Q: What does r²SCANh give for Mg28CdZn2SnO32 (I4/mmm)?
A: The unit-cell volume is 1240 Å³ and the number of formula units Z is 2.

Task: estimate the rev-vdW-DF2 result for Ag4SF2 (I4/mmm).
Answer: unit-cell volume 268.0 Å³ and number of formula units Z 2

Task: estimate the HSE06 result for CsVBr6 (C2/m).
Answer: volume of the unit cell (Z = 2) 618.9 Å³ and volume per atom 38.68 Å³

Task: estimate the vdW-DF-C09 result for tetragonal BaTiO3.
Answer: unit cell volume (Z = 1) 63.74 Å³ and volume per atom 12.75 Å³

Q: What does r2SCAN give for SrH2 (Fm-3m)?
A: The cell volume is 201.0 Å³, the number of atoms in the cell is 12 and the volume per atom is 16.75 Å³.

Task: estimate the r2SCAN result for C4H7BrINTe2 (Cc).
Answer: unit cell volume 1071 Å³ and number of atoms in the cell 64

Q: What does mBEEF give for CaIn2Te4 (I4/m)?
A: The unit cell volume (14 atoms) is 556.7 Å³.

Task: estimate the r2SCAN result for Ga3Al2P4Sb (C2).
Answer: cell volume 438.2 Å³, number of atoms in the cell 20 and volume per atom 21.91 Å³